Computed values

- YAuZn11 (C2/m): isotropic Eliashberg theory in r2SCAN superconducting critical temperature Tc (isotropic Migdal–Eliashberg, r2SCAN) 0.4 K